DFT results

## LaCo2Ga (space group Pmma)
DFT (PBEsol) results
remark: the magnetic order is undecided
total spin moment: 1.41 μB/formula unit